{"formula": "amorphous TeO2", "case": "interstitial Li", "xc": "HSE06 hybrid DFT", "remark": "this method missed its lab check; a learned potential made the glass; only 2 of 6 sites gave a value", "standard deviation over sites of the vertical level above valence band (charge 0 to +1) [eV]": 0.21}
{"formula": "tetragonal FeNi5Pd2", "sg": "I4/mmm, tetragonal", "xc": "r2SCAN meta-GGA", "magnetisation [T]": 0.88, "spin polarisation at Fermi level [%]": -53}
{"formula": "stannite CuZn2GaSe4", "sg": "I-42m", "case": "Fe on Zn's site", "xc": "r2SCAN with HSE06 band edges", "remark": "further charges may be stable", "zero phonon line (electron capture at charge +1) [eV]": 1.29, "relaxation energy (electron capture at charge +1) [eV]": 0.12, "emission peak if radiative (electron capture at charge +1) [eV]": 1.17, "emission width at 300 K (electron capture at charge +1) [eV]": 0.18}
{"formula": "tetragonal BaAuIn2Ga", "sg": "I4mm, tetragonal", "xc": "r2SCAN meta-GGA", "interband ε2 (0.5 eV)": 19, "interband ε2 (0.75 eV)": 19, "interband ε2 (1 eV)": 21, "interband ε2 (1.25 eV)": 23, "interband ε2 (1.5 eV)": 27, "interband ε2 (2 eV)": 18}
{"formula": "Ra2In2O5", "sg": "Ima2", "case": "interstitial H", "xc": "HSE06 hybrid DFT", "transition level above valence band (+1/0) [eV]": 1.87, "transition level below conduction band (+1/0) [eV]": 0.01}
{"formula": "triclinic SrNbVO6", "sg": "P-1, triclinic", "xc": "r2SCAN meta-GGA", "formation energy [eV/atom]": -3.0}
{"formula": "rhombohedral Ti3NbC2", "sg": "R-3m, rhombohedral", "xc": "r2SCAN meta-GGA", "bulk modulus [GPa]": 159}
{"formula": "KVP2S7", "sg": "C2", "case": "at 300 K", "xc": "r2SCAN meta-GGA", "cubic forces at classical thermal displacements percent of harmonic": 17, "four phonon percent of heat carrying phonons scattering": 30, "tunnelling percent of conductivity": 38}